Simulation summary

When KRbGa2Te4 (potassium rubidium gallium telluride) [I422] is calculated with HSE06, the unit cell volume is 545.1 Å³ and the number of formula units Z is 2.
When BiClS [P3m1] is calculated with rev-vdW-DF2, the unit cell volume is 84.20 Å³ and the number of formula units Z is 1.
When Ca2GeMgN [P4/mmm] is calculated with HSE06, the unit cell volume is 99.10 Å³ and the number of atoms in the cell is 5.
We ran r²SCAN on A15 Nb3Pb [Pm-3n] and found that its unit cell volume (Z = 2) is 153.2 Å³.
We ran CHGNet 0.3.0+D3(BJ) (machine-learned potential) on HgGaCl4 (mercury gallium chloride) [P-1] and found that its unit cell volume is 324.3 Å³ and its number of formula units Z is 2.
We ran HSEsol on BaMgAl intermetallic [I4/mmm] and found that its unit cell volume is 373.7 Å³ and its number of atoms in the cell is 12.
We ran r²SCAN on AgHg2GaS4 (silver mercury gallium sulfide) [P4_2/n] and found that its unit cell volume is 464.6 Å³, its number of formula units Z is 2 and its volume per atom is 29.04 Å³.
We ran r²SCAN on LaPdInGa2 intermetallic [Imm2] and found that its unit cell volume (10 atoms) is 216.5 Å³.
We ran r²SCAN on cotunnite HfO2 [Pnma] and found that its unit cell volume (12 atoms) is 117.2 Å³.
When Mn5S3Se2 [C2] is calculated with r²SCAN+rVV10, the unit cell volume (20 atoms) is 446.6 Å³.
We ran r²SCAN on YTi3N5 (yttrium titanium nitride) [Cm] and found that its unit cell volume is 226.1 Å³, its number of formula units Z is 2 and its volume per atom is 12.56 Å³.
When HfNbSn intermetallic [I4/mmm] is calculated with r²SCAN, the unit cell volume (Z = 4) is 250.6 Å³ and the volume per atom is 20.88 Å³.
We ran PET-OMat-S (machine-learned potential) on AgCuF6 (silver copper fluoride) [P312] and found that its unit cell volume (Z = 1) is 101.6 Å³ and its volume per atom is 12.70 Å³.
When CuAl [Pmma] is calculated with r²SCAN, the unit cell volume (Z = 2) is 51.96 Å³.
When rock-salt InSe [Fm-3m] is calculated with PBEsol, the unit cell volume (8 atoms) is 194.9 Å³ and the volume per atom is 24.36 Å³.
When AsNa3Se4 [I-43m] is calculated with r²SCAN+rVV10, the unit cell volume (16 atoms) is 389.3 Å³.